First-principles data

With DFT-r2SCAN, we obtain for orthorhombic Ba2BiInSe5 (Cmc21) a cohesive energy E_coh of 3.82 eV atom⁻¹. Calculations on the (010) monoclinic Mn2TiSe4 surface (Cm) (film 7.0 angstroms in thickness) with DFT-HSE06 yield a net spin moment of 1.43 μ_B/atom.